DFT results

## La6O5N (space group C2/m)
DFT (r2SCAN) results
interband contribution to ε_2 at 3 eV: 1.4
interband contribution to ε_2 at 5 eV: 1.4

## Hf3Rh2Ir (space group P-3m1)
DFT (r2SCAN) results
interband contribution to ε_2 at 0.5 eV: 101
interband contribution to ε_2 at 0.75 eV: 43
interband contribution to ε_2 at 1 eV: 20
interband contribution to ε_2 at 1.25 eV: 15
interband contribution to ε_2 at 1.5 eV: 13
interband contribution to ε_2 at 2 eV: 7.0

## LaPt4Bi12 (space group Im-3)
r²SCAN+rVV10 results
interband contribution to ε_2 at 0.5 eV: 124
interband contribution to ε_2 at 0.75 eV: 54
interband contribution to ε_2 at 1 eV: 41
interband contribution to ε_2 at 1.25 eV: 37
interband contribution to ε_2 at 1.5 eV: 34
interband contribution to ε_2 at 2 eV: 24

## Y2PtAg3 (space group Pmm2)
DFT (r2SCAN) results
interband contribution to ε_2 at 3 eV: 6.9
interband contribution to ε_2 at 5 eV: 5.1

## La3InO3 (space group C2/m)
DFT (r2SCAN) results
interband contribution to ε_2 at 3 eV: 6.0
interband contribution to ε_2 at 5 eV: 2.8

## TiTaGeC (space group P-6m2)
DFT (r2SCAN) results
interband contribution to ε_2 at 0.5 eV: 47
interband contribution to ε_2 at 0.75 eV: 32
interband contribution to ε_2 at 1 eV: 32
interband contribution to ε_2 at 1.25 eV: 30
interband contribution to ε_2 at 1.5 eV: 22
interband contribution to ε_2 at 2 eV: 15

## V3MoGa2C2 (space group P3m1)
DFT (r2SCAN) results
interband contribution to ε_2 at 0.5 eV: 43
interband contribution to ε_2 at 0.75 eV: 40
interband contribution to ε_2 at 1 eV: 27
interband contribution to ε_2 at 1.25 eV: 21
interband contribution to ε_2 at 1.5 eV: 17
interband contribution to ε_2 at 2 eV: 19

## Sr2Ag4Zn3Al (space group P-4m2)
DFT (r2SCAN) results
interband contribution to ε_2 at 3 eV: 3.3
interband contribution to ε_2 at 5 eV: 3.8

## Sc5HfAl4 (space group P4/mmm)
DFT (r2SCAN) results
interband contribution to ε_2 at 0.5 eV: 40
interband contribution to ε_2 at 0.75 eV: 30
interband contribution to ε_2 at 1 eV: 23
interband contribution to ε_2 at 1.25 eV: 27
interband contribution to ε_2 at 1.5 eV: 29
interband contribution to ε_2 at 2 eV: 23

## SrPtZn (space group P4/nmm)
DFT (r2SCAN) results
interband contribution to ε_2 at 0.5 eV: 47
interband contribution to ε_2 at 0.75 eV: 35
interband contribution to ε_2 at 1 eV: 23
interband contribution to ε_2 at 1.25 eV: 19
interband contribution to ε_2 at 1.5 eV: 22
interband contribution to ε_2 at 2 eV: 22

## Ti5Rh4Cu (space group P4/mmm)
DFT (r2SCAN) results
interband contribution to ε_2 at 0.5 eV: 80
interband contribution to ε_2 at 0.75 eV: 55
interband contribution to ε_2 at 1 eV: 32
interband contribution to ε_2 at 1.25 eV: 22
interband contribution to ε_2 at 1.5 eV: 16
interband contribution to ε_2 at 2 eV: 11

## Ni3Ir (space group I4/mmm)
DFT (r2SCAN) results
interband contribution to ε_2 at 3 eV: 16
interband contribution to ε_2 at 5 eV: 4.9

## La2PtCu4Ge3 (space group P-4m2)
DFT (r2SCAN) results
interband contribution to ε_2 at 0.5 eV: 49
interband contribution to ε_2 at 0.75 eV: 44
interband contribution to ε_2 at 1 eV: 35
interband contribution to ε_2 at 1.25 eV: 29
interband contribution to ε_2 at 1.5 eV: 23
interband contribution to ε_2 at 2 eV: 16

## Zr6RhAu (space group Pm-3)
DFT (r2SCAN) results
interband contribution to ε_2 at 0.5 eV: 99
interband contribution to ε_2 at 0.75 eV: 59
interband contribution to ε_2 at 1 eV: 49
interband contribution to ε_2 at 1.25 eV: 47
interband contribution to ε_2 at 1.5 eV: 39
interband contribution to ε_2 at 2 eV: 28

## MgIn2Ga4 (space group Cmmm)
DFT (r2SCAN) results
interband contribution to ε_2 at 3 eV: 7.9
interband contribution to ε_2 at 5 eV: 1.4

## Ta4Cr3Fe (space group Pmmm)
DFT (r2SCAN) results
interband contribution to ε_2 at 0.5 eV: 51
interband contribution to ε_2 at 0.75 eV: 41
interband contribution to ε_2 at 1 eV: 31
interband contribution to ε_2 at 1.25 eV: 23
interband contribution to ε_2 at 1.5 eV: 22
interband contribution to ε_2 at 2 eV: 26

## SrPd2SnSb (space group P4/nmm)
DFT (r2SCAN) results
interband contribution to ε_2 at 0.5 eV: 48
interband contribution to ε_2 at 0.75 eV: 32
interband contribution to ε_2 at 1 eV: 23
interband contribution to ε_2 at 1.25 eV: 18
interband contribution to ε_2 at 1.5 eV: 17
interband contribution to ε_2 at 2 eV: 8.1

## ZrWB2 (space group Amm2)
DFT (r2SCAN) results
interband contribution to ε_2 at 3 eV: 14
interband contribution to ε_2 at 5 eV: 17

## YAu8Al4 (space group I4/mmm)
DFT (r2SCAN) results
interband contribution to ε_2 at 0.5 eV: 105
interband contribution to ε_2 at 0.75 eV: 54
interband contribution to ε_2 at 1 eV: 53
interband contribution to ε_2 at 1.25 eV: 34
interband contribution to ε_2 at 1.5 eV: 25
interband contribution to ε_2 at 2 eV: 18

## LaGe3 (space group P63/mmc)
DFT (r2SCAN) results
interband contribution to ε_2 at 0.5 eV: 34
interband contribution to ε_2 at 0.75 eV: 26
interband contribution to ε_2 at 1 eV: 25
interband contribution to ε_2 at 1.25 eV: 28
interband contribution to ε_2 at 1.5 eV: 28
interband contribution to ε_2 at 2 eV: 26

## ScPt2Au (space group I4/mmm)
DFT (r2SCAN) results
interband contribution to ε_2 at 3 eV: 18
interband contribution to ε_2 at 5 eV: 9.7

## SrPt2SnBi (space group P2_1/m)
r²SCAN+rVV10 results
interband contribution to ε_2 at 0.5 eV: 45
interband contribution to ε_2 at 0.75 eV: 47
interband contribution to ε_2 at 1 eV: 45
interband contribution to ε_2 at 1.25 eV: 27
interband contribution to ε_2 at 1.5 eV: 21
interband contribution to ε_2 at 2 eV: 14

## Ba2Mg3In4Al (space group P-4m2)
DFT (r2SCAN) results
interband contribution to ε_2 at 0.5 eV: 50
interband contribution to ε_2 at 0.75 eV: 24
interband contribution to ε_2 at 1 eV: 25
interband contribution to ε_2 at 1.25 eV: 16
interband contribution to ε_2 at 1.5 eV: 16
interband contribution to ε_2 at 2 eV: 19

## Pd9Al2Bi (space group P4/mmm)
DFT (r2SCAN) results
interband contribution to ε_2 at 0.5 eV: 56
interband contribution to ε_2 at 0.75 eV: 42
interband contribution to ε_2 at 1 eV: 34
interband contribution to ε_2 at 1.25 eV: 44
interband contribution to ε_2 at 1.5 eV: 40
interband contribution to ε_2 at 2 eV: 31